First-principles data

Compound; Space group; Method; Result
UAu2Al; Pnma, #62; DFT-PBE; unit cell volume (Z = 4) 329.3 Å³
V9MoW; Cm, #8; SG4; "cell volume V 296.6 Å³; number of atoms in the cell 22"
WO2 (tungsten dioxide); R3m, #160; rev-vdW-DF2; cell volume V (hexagonal axes, 9 atoms) 104.1 Å³
Os5AlSi4; P4/mmm, #123; DFT-r2SCAN; unit cell volume (10 atoms) 127.9 Å³